compound	symmetry	case	theory	remark	result
tetragonal rutile SnO2	-	Ga_Sn-N_O complex	PBE0	Ga_Sn–N_O(+4) may not be converged; Ga_Sn–N_O(+3) has rearranged away from the named sites	(3+/4+) charge transition level above the VBM 1.66 eV
K3Ac2NpS6	C2/m	-	r2SCAN+rVV10 shifted to the HSE06 gap	-	long-wavelength refractive index 2.13; ε∞ 4.55; refractive index at a wavelength of 589 nm 2.28; static electronic birefringence 0.164; birefringence at 589 nm 0.276; E_onset (direct absorption, α = 1/μm) 2.37 eV